DFT results

* Sc₂RhO₂ (I4/mmm, No. 139): DFT (PBEsol) formation energy -2.2 eV/atom
* Ca₃GeS₄ (R3m, No. 160): r2SCAN+rVV10 formation energy -1.9 eV/atom
* actinium oxychloride (AcOCl) (P4/nmm, No. 129): hybrid DFT (HSE06) formation energy -3.3 eV/atom
* CdGeO3 (C2/c): DFT (PBE) formation energy -1.4 eV/atom
* BTON (BaTaO₂N) (Pmc2₁, No. 26): DFT (r2SCAN) formation energy -2.7 eV/atom
* GdNiC₂ (Amm2, No. 38): DFT (r2SCAN) formation energy -0.4 eV/atom
* sodium cobalt oxide (NaCoO₂) (I4̄2d, No. 122): r2SCAN+U formation energy -1.4 eV/atom
* Na₃PtAu₂In₃ (P6̄2m, No. 189): DFT (PBE) formation energy -0.4 eV/atom
* Sc₂Ti₂B₅C (P3̄m1, No. 164): DFT (PBEsol) formation energy -0.9 eV/atom
* Cs₂KSb (F4̄3m, No. 216): HSEsol formation energy -0.5 eV/atom
* Tl₄Sb₄O₁₃ (F4̄3m, No. 216): DFT (r2SCAN) formation energy -1.3 eV/atom
* LiCaPdH₃ (P6₃/mmc, No. 194): DFT (r2SCAN) formation energy -0.5 eV/atom
* KTlAl₂Se₄ (I422, No. 97): r2SCAN+rVV10 formation energy -1.1 eV/atom
* CsAuCl₃ (I4/mcm, No. 140), nonmagnetic calculation: r2SCAN+rVV10 formation energy -1.3 eV/atom
* elpasolite Cs₂KYF₆: DFT (r2SCAN) formation energy -3.6 eV/atom
* Cs₂PdAs₂ (Cmcm, No. 63): r2SCAN+rVV10 formation energy -0.4 eV/atom
* Li₃OsO₄ (Cmmm, No. 65): DFT (r2SCAN) formation energy -1.7 eV/atom
* Cs₂GeI₄ (Fmm2, No. 42): r2SCAN+rVV10 formation energy -1.2 eV/atom
* Li₂MnH₅ (Cmcm, No. 63), nonmagnetic calculation: DFT (PBE) formation energy -0.2 eV/atom
* MoAlB4 (P6/mmm): DFT (r2SCAN) formation energy -0.2 eV/atom
* ZrGeC₂ (R3m, No. 160): SCAN (remark: doubtful: it includes the strain energy of another functional's geometry) formation energy 0.2 eV/atom
* VMoS₃ (P2₁/m, No. 11): DFT (r2SCAN) formation energy -1.0 eV/atom
* MnO(H₂AsO₄)(OH) (P2₁, No. 4): r2SCAN+rVV10 formation energy -1.4 eV/atom
* LuIrH (P4/mmm): r2SCAN+rVV10 formation energy -0.7 eV/atom